Simulation summary

Ti<sub>3</sub>TaSe<sub>8</sub> (space group No. 166); r2SCAN+rVV10; energy above hull 8 meV/atom; cohesive energy 4.93 eV/atom; states at Fermi level 0.42 per eV per atom; unenhanced Sommerfeld coefficient 11.8 mJ/(mol K²); density 5.84 g/cm³; formation energy with spin-orbit coupling -1.206 eV/atom
V<sub>3</sub>RhAu (space group No. 107); r2SCAN; energy above hull 96 meV/atom; cohesive energy 4.79 eV/atom; states at Fermi level 0.83 per eV per atom; unenhanced Sommerfeld coefficient 9.80 mJ/(mol K²); density 10.55 g/cm³; formation energy with spin-orbit coupling -0.228 eV/atom
LiMn<sub>3</sub>S<sub>6</sub> (space group No. 12); r2SCAN; energy above hull 16 meV/atom; cohesive energy 3.82 eV/atom; states at Fermi level 0.04 per eV per atom; unenhanced Sommerfeld coefficient 0.9 mJ/(mol K²); density 3.21 g/cm³
La<sub>3</sub>Ag<sub>3</sub>Ga (space group No. 12); r2SCAN; energy above hull 55 meV/atom; cohesive energy 3.67 eV/atom; states at Fermi level 0.87 per eV per atom; unenhanced Sommerfeld coefficient 14.35 mJ/(mol K²); density 7.14 g/cm³